Computed values

At the DFT-r2SCAN level, UMn2Ge2 (space group I4/mmm, No. 139) shows a Bader volume averaged over U sites of 22.2 Å³, a Bader volume averaged over Mn sites of 13.7 Å³ and a Bader volume averaged over Ge sites of 20.8 Å³.
At the r2SCAN+rVV10 level, Rb6OI2Cl2 (space group C2/m, No. 12) shows a Bader volume averaged over Rb sites of 29.5 Å³, a Bader volume averaged over O sites of 22.9 Å³, a Bader volume averaged over I sites of 61.2 Å³ and a Bader volume averaged over Cl sites of 39.5 Å³.
At the DFT-r2SCAN level, Y2RuPt3Ge4 (space group P-4m2, No. 115) shows a Bader volume averaged over Y sites of 15.4 Å³, a Bader volume averaged over Ru sites of 19.0 Å³, a Bader volume averaged over Pt sites of 23.3 Å³ and a Bader volume averaged over Ge sites of 15.3 Å³.
At the r2SCAN+rVV10 level, CaPb3I8 (space group R-3m, No. 166) shows a Bader volume averaged over Ca sites of 14.7 Å³, a Bader volume averaged over Pb sites of 26.7 Å³ and a Bader volume averaged over I sites of 50.5 Å³.
According to DFT-r2SCAN, PdIr5S8 (space group F-43m) has a Bader volume averaged over Pd sites of 19.8 Å³, a Bader volume averaged over Ir sites of 16.6 Å³ and a Bader volume averaged over S sites of 17.3 Å³.
According to DFT-r2SCAN, Ti4CrIn3 (space group P4/mmm, No. 123) has a Bader volume averaged over Ti sites of 13.0 Å³, a Bader volume averaged over Cr sites of 17.1 Å³ and a Bader volume averaged over In sites of 24.4 Å³.
At the DFT-r2SCAN level, SrCo4Si6 (space group I-42m, No. 121) shows a Bader volume averaged over Sr sites of 14.9 Å³, a Bader volume averaged over Co sites of 12.9 Å³ and a Bader volume averaged over Si sites of 14.6 Å³.
At the DFT-r2SCAN level, LiInS2 (space group Pna21) shows a Bader volume averaged over Li sites of 3.7 Å³, a Bader volume averaged over In sites of 18.9 Å³ and a Bader volume averaged over S sites of 34.5 Å³.
At the r2SCAN+U level, BaW6O18 (space group C2/m, No. 12) shows a Bader volume averaged over Ba sites of 23.1 Å³, a Bader volume averaged over W sites of 8.8 Å³ and a Bader volume averaged over O sites of 14.0 Å³.
According to r2SCAN+rVV10, CsAmSe2 (space group R-3m, No. 166) has a Bader volume averaged over Cs sites of 38.2 Å³, a Bader volume averaged over Am sites of 21.8 Å³ and a Bader volume averaged over Se sites of 37.3 Å³.
According to DFT-r2SCAN, TaNiAs (space group Pnma, No. 62) has a Bader volume averaged over Ta sites of 14.3 Å³, a Bader volume averaged over Ni sites of 11.5 Å³ and a Bader volume averaged over As sites of 16.3 Å³.
At the DFT-r2SCAN level, Y2Ni2Ga (space group C2/c) shows a Bader volume averaged over Y sites of 16.0 Å³, a Bader volume averaged over Ni sites of 19.2 Å³ and a Bader volume averaged over Ga sites of 21.4 Å³.